Simulation summary

1. CoGe₃La in I4mm, no. 107: GGA-PBEsol conventional cell volume (10 atoms) 181.1 Å³
2. LaN₄Sc₃ in I4/mmm, no. 139: GGA-PBEsol conventional cell volume (Z = 2) 209.3 Å³
3. AlAs₃In₂ in Imm2, no. 44: PET-OMat-S (machine-learned potential) conventional cell volume 328.6 Å³, number of formula units Z 2
4. CdF₆Tl₂Zn in Fm-3m, no. 225: optB88-vdW conventional cell volume 639.9 Å³, number of formula units Z 4
5. MgO₂Sr in P4/nmm, no. 129: AM05 conventional cell volume (8 atoms) 109.7 Å³
6. As₂Ni₂Tm in P3₂21, no. 154: GGA-PBE conventional cell volume (15 atoms) 264.4 Å³
7. AuFrSe in Cmcm, no. 63: r2SCAN+D3(BJ)-ATM conventional cell volume 489.0 Å³, number of atoms in the cell 12
8. half-Heusler lanthanum platinum bismuthide: r²SCAN conventional cell volume 334.7 Å³, number of atoms in the cell 12
9. Ag₂InSr₂ in C2/c, no. 15: r²SCAN conventional cell volume (20 atoms) 566.3 Å³
10. Ti6PdPt in Pm-3: PET-OMat-S (machine-learned potential) conventional cell volume 128.7 Å³, number of formula units Z 1
11. Ca₄CdNi₄ in C2/m, no. 12: r2SCAN+rVV10 conventional cell volume 372.7 Å³, number of atoms in the cell 18, volume per atom 20.71 Å³
12. Nb₃S₄ in P6₃/m, no. 176: PET-MAD-S 1.6 (machine-learned potential) conventional cell volume (14 atoms) 273.8 Å³
13. AlTaW in P-6m2, no. 187: PW91 conventional cell volume (Z = 1) 51.08 Å³, volume per atom 17.03 Å³
14. BeRbSbTe₃ in P2₁/m, no. 11: r2SCAN+rVV10 conventional cell volume (Z = 2) 412.2 Å³, volume per atom 34.35 Å³
15. Au₂InTi₃ in P4/mmm, no. 123: HSE06 conventional cell volume (6 atoms) 106.1 Å³
16. Hf2GaSb3 in P-4m2: OFR2 conventional cell volume 129.8 Å³, number of formula units Z 1, volume per atom 21.63 Å³
17. alpha-quartz SiO2 in P3121: LDA conventional cell volume 109.8 Å³, number of atoms in the cell 9
18. In₅Sb₃SnTe in P1, no. 1: optB86b-vdW conventional cell volume 359.9 Å³, number of atoms in the cell 10, volume per atom 35.99 Å³
19. CoMoSi in F-43m, no. 216: SevenNet-0 (machine-learned potential) conventional cell volume (Z = 4) 168.9 Å³, volume per atom 14.07 Å³
20. HfSe₄Ti in P-4m2, no. 115: r²SCAN conventional cell volume 135.8 Å³, number of atoms in the cell 6, volume per atom 22.64 Å³
21. Fe₂MnNi₂Pt in Pmmm, no. 47: GGA-PBEsol conventional cell volume 71.79 Å³, number of formula units Z 1
22. Heusler Co₂SnTi: r²SCAN conventional cell volume (Z = 4) 222.1 Å³
23. zinc blende gallium nitride: PET-MAD-S 1.6 (machine-learned potential) conventional cell volume 90.98 Å³, number of formula units Z 4, volume per atom 11.37 Å³
24. Mn₃NSn in R-3m, no. 166: GGA-PBE conventional cell volume (hexagonal axes) 189.0 Å³, number of atoms in the cell 15
25. MoReS₂Se₂ in Pm, no. 6: PBE+D3(BJ) conventional cell volume (Z = 1) 109.9 Å³, volume per atom 18.32 Å³
26. Ti4Co3IrP4 in P-43m: HSE06 conventional cell volume (Z = 1) 164.7 Å³, volume per atom 13.72 Å³
27. GaAl5P3As3 in P3m1: r²SCAN conventional cell volume (12 atoms) 259.6 Å³
28. TiSi3O8 in C2: GGA-PBEsol conventional cell volume 415.5 Å³, number of atoms in the cell 24, volume per atom 17.31 Å³
29. AgCsH₂I₄ in I422, no. 97: r²SCAN conventional cell volume 551.2 Å³, number of formula units Z 2
30. C₂₆H₁₀N₄S₄ in P-1, no. 2: SevenNet-0+D3(BJ) (machine-learned potential) conventional cell volume 522.6 Å³, number of atoms in the cell 44
31. rock-salt LaO in Fm-3m: rSCAN conventional cell volume 135.7 Å³, number of formula units Z 4, volume per atom 16.96 Å³
32. Ho3CO2 in C2/c: r²SCAN conventional cell volume 342.7 Å³, number of atoms in the cell 24